First-principles data

1. HfTaGa in Fmmm: r2SCAN meta-GGA Hf 5d partial density of states at the Fermi level per eV per Hf atom 0.30, Ta 5d partial density of states at the Fermi level per eV per Ta atom 0.46, Ga 4s partial density of states at the Fermi level per eV per Ga atom 0.004, Ga 4p partial density of states at the Fermi level per eV per Ga atom 0.079
2. cubic inverse perovskite Ca3GeO: LAK formation energy per atom -1.7 eV atom⁻¹
3. Ba2Ca(BO3)2 in C2/m, monoclinic: r2SCAN meta-GGA C46 9.1 GPa
4. Mg5In4 in I4/mmm, tetragonal: r2SCAN meta-GGA minimum In–In interatomic distance 3.17 Å, minimum Mg–In interatomic distance 3.18 Å
5. V3C2 in C2/m, monoclinic: r2SCAN meta-GGA (remark: the magnetic order is undecided) maximum local moment m_max 0.25 μB, μ_0M_s 0.06 T, magnitude of the spin polarisation of the Fermi-level density of states 11 %, magnetic energy difference ΔE = E_other − EFM (lowest-energy other order) 1.5 meV per magnetic atom
6. Sr2GeO4 in P21/c, holes: HSE06 + spin-orbit coupling (remark: The holes are so heavy that they may hop rather than move in bands, which the calculation assumes) highest power factor normalised by the relaxation time at 300 K 7.4 ×10¹⁰ W/(m K² s), highest power factor normalised by the relaxation time at 600 K 6.7 ×10¹⁰ W/(m K² s), highest power factor normalised by the relaxation time at 900 K 7.6 ×10¹⁰ W/(m K² s)
7. GeP in P-3m1, trigonal: r2SCAN+rVV10 abs. cross section per particle volume (small sphere in water, 400–700 nm) 4.0 μm²/μm³, abs. cross section per particle volume (small sphere in water, 700–1350 nm) 0.16 μm²/μm³
8. MoMnC in Fdd2, orthorhombic, double counting: fixed, bands: r2scan, kelvin: 600: r2SCAN+DMFT at 600 K with a fixed double counting, paramagnetic band gap of the paramagnetic state from DMFT 0.0 eV, largest long-lived local moment along one axis in paramagnetic DMFT 0.97 μB, highest DMFT-calculated instantaneous local moment along the quantization axis 2.21 μB
9. Mn2ZrO6 in C2/m, monoclinic: r2SCAN+U volume 11 Å3/atom
10. NbCoMo4 in Cmmm, orthorhombic, on the lattice of NbWMo4: SevenNet-l3i5 (machine-learned potential) lowest q = 0 optical phonon frequency ν_opt (minus sign if imaginary) 96.10 cm-1
11. HgCd3Te4 in P-4m2, tetragonal, V_Te defect, site 2g at 0 0.5 0.13, in the growth that favours it most: r2SCAN+rVV10 with HSE06 band edges formation energy E_f of the defect with charge +2 for a Fermi level at the top of the valence band 0.59 eV, formation energy E_f of the defect with charge 0 for a Fermi level at the top of the valence band 1.32 eV, formation energy E_f of the defect with charge -1 for a Fermi level at the top of the valence band 2.69 eV, formation energy E_f of the defect with charge -2 for a Fermi level at the top of the valence band 3.87 eV
12. Sr2FeSnO6 in P4/mmm, tetragonal: r2SCAN+U absolute value of the spin moment μS at the Fe site (SOC included) 3.47 μB, total spin magnetic moment with spin-orbit coupling 4.00 μB per formula unit